DFT results

Task: estimate the r²SCAN result for amorphous Al63Si37 oxide (remark: a learned potential made the glass).
Answer: static dielectric constant 6.733